Calculated properties

Compound & Symmetry & Method & Result \\
\hline
Zn$_2$Co$_4$Gd$_3$Si$_6$ & I4/mmm, No. 139 & r2SCAN meta-GGA & volume of the conventional unit cell 467.1 Å³; number of atoms in the cell 30 \\
CrInO$_4$F & C2/m, No. 12 & r2SCAN meta-GGA & conventional cell volume (Z = 4) 436.5 Å³ \\
Sn$_5$S & Pmma, No. 51 & r2SCAN+rVV10 & cell volume V 407.6 Å³; number of atoms in the cell 12 \\
Al$_4$P$_3$N & P$\bar{4}$3m, No. 215 & r2SCAN meta-GGA & unit cell volume 139.0 Å³; number of atoms in the cell 8 \\
ScHoO$_3$ & Pnma, No. 62 & DFT (PBE) & cell volume 247.6 Å³; number of atoms in the cell 20; volume per atom 12.38 Å³ \\
NiPtMoW & Pmmm, No. 47 & HSE06 hybrid DFT & unit cell volume (Z = 1) 56.05 Å³ \\
AlZnPd$_4$Zr$_2$ & P$\bar{3}$m1, No. 164 & PET-OMat-S (machine-learned potential) & cell volume (8 atoms) 138.8 Å³; volume per atom 17.35 Å³ \\
Pd7Ge & Fm-3m & HSE06 hybrid DFT & unit cell volume 474.5 Å³; number of atoms in the cell 32 \\